DFT results

When LaFCl2 (R3m, No. 160) (uniaxial [1-100] strain of +1.5%, laterally clamped) is calculated with HSE06+BSE (remark: doubtful), the binding energy of the lowest Q = 0 exciton is 1.425 eV, the lowest dipole-allowed exciton energy is 4.698 eV and the n(589 nm) with excitonic effects is 1.867.